First-principles data

Formula	Space group	Theory	Remark	Result
monoclinic HgKTe	C2/m, monoclinic	GGA-PBEsol	-	cell volume V 417.1 Å³; number of formula units Z 4
rhombohedral Al2S3	R3, rhombohedral	PBEsol+D3(BJ)	-	cell volume V (hexagonal axes) 604.0 Å³; number of formula units Z 6; volume per atom 20.13 Å³
monoclinic NbPd2Te3	P21/m, monoclinic	vdW-DF-cx	-	cell volume 284.2 Å³; number of formula units Z 2
monoclinic P6PaSr3Th2	C2/m, monoclinic	r²SCAN+rVV10	-	conventional cell volume (Z = 2) 638.2 Å³
cubic F3FrTl	Fm-3m, cubic	r²SCAN	-	unit cell volume 893.6 Å³; number of formula units Z 8
cubic AuSbSn	P213, cubic	PET-OMat-S (machine-learned potential)	-	volume of the conventional unit cell (12 atoms) 308.3 Å³
trigonal HKSn2	P3m1, trigonal	r²SCAN	-	volume of the unit cell 114.7 Å³; number of formula units Z 1; volume per atom 28.68 Å³
CsRb2VCl6	P21/m	r²SCAN+U+rVV10	-	unit cell volume 693.2 Å³; number of formula units Z 2
triclinic GeHgNa2SSe2Te	P1, triclinic	HSE	-	unit-cell volume (8 atoms) 221.8 Å³; volume per atom 27.73 Å³
orthorhombic BrIn	Cmcm, orthorhombic	RPBE	it relaxed far from the starting structure	conventional cell volume (Z = 4) 406.9 Å³
Mo2S3Se	Cm	GFN1-xTB (tight binding)	doubtful: it relaxed to a cell whose proportions differ from the given one's by over 8%	cell volume V 218.6 Å³; number of atoms in the cell 12
orthorhombic Na2P2Pd	Cmcm, orthorhombic	r²SCAN+rVV10	-	conventional cell volume (Z = 4) 417.0 Å³
orthorhombic FeNbW	Imma, orthorhombic	HISS	-	conventional cell volume (12 atoms) 186.0 Å³; volume per atom 15.50 Å³
tetragonal Al3Co2Ta	P4/mmm, tetragonal	GGA-PBEsol	-	unit cell volume 77.45 Å³; number of atoms in the cell 6; volume per atom 12.91 Å³
inverse spinel O4SnZn2	Imma, orthorhombic	r²SCAN	-	cell volume V 324.2 Å³; number of atoms in the cell 28; volume per atom 11.58 Å³
tetragonal AlGa2P4Sb	P-4m2, tetragonal	GGA-PBEsol	-	volume of the unit cell 178.8 Å³; number of formula units Z 1
hexagonal In3LiSc3Si2	P-62m, hexagonal	r²SCAN	-	unit cell volume 174.2 Å³; number of formula units Z 1; volume per atom 19.35 Å³
tetragonal GeS4Zn2	I-4, tetragonal	GGA-PBE	-	unit-cell volume (Z = 2) 298.6 Å³
orthorhombic AlGaPtYb	Pnma, orthorhombic	r²SCAN	-	cell volume (Z = 4) 297.9 Å³; volume per atom 18.62 Å³
cubic Co4MoTi	F-43m, cubic	DFT-LDA	-	unit cell volume (24 atoms) 273.3 Å³
orthorhombic Bi6Ca4O13	Amm2, orthorhombic	GGA-PBEsol	-	cell volume V (46 atoms) 735.6 Å³
Heusler MnNi2Sb	-	GGA-PBE	-	conventional cell volume (16 atoms) 222.9 Å³; volume per atom 13.93 Å³
rhombohedral Bi2GeTe4	R-3m, rhombohedral	r²SCAN+rVV10	-	cell volume V (hexagonal axes) 682.6 Å³; number of atoms in the cell 21; volume per atom 32.50 Å³
HfSnO4	P2/c	HSEsol	-	unit cell volume 141.7 Å³; number of formula units Z 2